First-principles data

r²SCAN predicts that Sr2YHfO6 (P2_1/c) has a mean Bader charge (Sr) of 1.61 e, a mean Bader charge (Y) of 2.20 e, a mean Bader charge (Hf) of 2.68 e and a mean Bader charge (O) of -1.35 e.
r²SCAN gives Pt3Cd2Ga (R-3m) a mean Bader charge (Pt) of -0.69 e, a mean Bader charge (Cd) of 0.66 e and a mean Bader charge (Ga) of 0.74 e.